| compound | symmetry | functional | net moment per formula unit [μB] |
|---|---|---|---|
| WRe$_3$C$_2$ | P$\bar{6}$m2 | r²SCAN | 0.00 |